First-principles data

- La<sub>4</sub>AuIn (P4/mmm, tetragonal): PBEsol density 8.26 g/cm3, energy above the lowest-energy combination of other phases 39 meV per atom, N(E<sub>F</sub>) 1.44 per eV per atom
- Ru4Al3Si (R-3m): r2SCAN plasma frequency ω<sub>p</sub> 6.56 eV, v<sub>F</sub>,rms 5.67 ×10⁵ m/s, electrical resistivity times electron MFP 7.46 ×10⁻¹⁶ Ω m², minimum unscreened plasma frequency 6.06 eV, ω<sub>p</sub>,max 6.80 eV, ρλ along the most favorable axis 7.10 ×10⁻¹⁶ Ω m²
- Ni<sub>7</sub>Pt<sub>3</sub> (C2/m, monoclinic): r2SCAN cell volume per atom 12.2 Å^3/atom
- TaCu<sub>2</sub> (P6/mmm, hexagonal): BEEF-vdW minimum optical phonon frequency ω<sub>min</sub> at the Γ point (imaginary modes negative) 77.11 cm^-1
- Ti2Ir2In (P4/mbm): r2SCAN magnitude of C<sub>Q</sub>(In) 146 MHz, highest In NQR frequency 24.3 MHz
- TlIBr<sub>5</sub> (P-1, triclinic): r²SCAN+rVV10 E above hull 71 meV per atom, atomization energy per atom 1.88 eV per atom, density 4.46 g/cm3, formation enthalpy with spin-orbit coupling -0.273 eV per atom
- LiBaSb (P6<sub>3</sub>/mmc, hexagonal): Boltzmann equation in r²SCAN lattice thermal conductivity anisotropy ratio κ<sub>max</sub>/κ<sub>min</sub> at 300 K (BTE, r2SCAN) 1.17, minimum over directions of the lattice thermal conductivity κ<sub>l</sub> at 300 K from r2SCAN Boltzmann transport 3.15 W/(m K), mean phonon Γ/ω (r2SCAN, 300 K) 0.8 %, κ<sub>l</sub>,avg (300 K, phonon BTE, r2SCAN) 3.50 W/(m K)
- K5ThF9 (Cmc21): r2SCAN clamped-ion dielectric permittivity ε(∞) 2.06, ionic dielectric constant 5.97, index of refraction 1.44, birefringence Δn 0.014, sub-bandgap reflectance 0.032, electronic part of the polarisability (α<sub>el</sub>) 16.5 Å³ per formula unit; vs lab value: K5ThF9 (phase not stated): refractive index = 1.397 (at 589 nm, least principal value)
- Mo3Ru3Ga2 (R3m), +1% biaxial strain in the (0001) plane: PBEsol calculated energy band gap 0.00 eV
- inverse spinel Mg<sub>2</sub>SnO<sub>4</sub> (Imma, orthorhombic), vanadium replacing Sn: r²SCAN with HSE06 band edges FWHM at 300 K of the luminescence from electron capture by a centre of charge +1 0.64 eV
- CaLaIrO<sub>6</sub> (P-31c, trigonal): r2SCAN net magnetic moment μ 0.22 μB/atom
- SrCaFe2As2F2 (P4mm): r2SCAN vib. free energy (50 K) 35 meV per atom, vib. free energy (100 K) 32 meV per atom, vib. free energy (200 K) 16 meV per atom, vib. free energy (298 K) -10 meV per atom, vib. free energy (600 K) -133 meV per atom, vib. free energy (1000 K) -356 meV per atom